* Mg₅WRh₆ (space group Immm): r²SCAN bulk modulus 145 GPa
* ilmenite-type manganese metagermanate: r2SCAN+U bulk modulus 184 GPa
* Y₃Ni₂Ga₉ (space group Immm): r²SCAN bulk modulus 94 GPa
* ZrWS4 (space group P-6m2): rVV10 bulk modulus 51 GPa
* HfTaONSe₂ (space group P2₁): r2SCAN+rVV10 bulk modulus 158 GPa
* Ba₃Zr₂S₆ (space group R3̄c): r2SCAN+rVV10 bulk modulus 61 GPa
* ZnGaPS (space group R3m): r2SCAN+rVV10 bulk modulus 85 GPa
* silver bismuth disulfide (space group R3̄m): r²SCAN bulk modulus 68 GPa
* FeCu₄CoAl₆ (space group Amm2): PET-OMat-S (machine-learned potential) bulk modulus 130 GPa
* α-pentatantalum trisilicide: r²SCAN bulk modulus 225 GPa
* VRu₂Rh₈Ir (space group P4/mmm): r²SCAN bulk modulus 293 GPa
* Nb3Cu (space group Pm-3n): PET-OMat-S (machine-learned potential) bulk modulus 159 GPa
* Sr₂PN₃ (space group Cmce): r²SCAN bulk modulus 112 GPa
* BaMnRhAs₂ (space group I4̄m2): r²SCAN bulk modulus 65 GPa
* BaDy₂O₄ (space group Pnma): r²SCAN bulk modulus 127 GPa
* ordered NaLi₂P₀.₅Sb₀.₅ (space group Pmm2): optPBE-vdW bulk modulus 23 GPa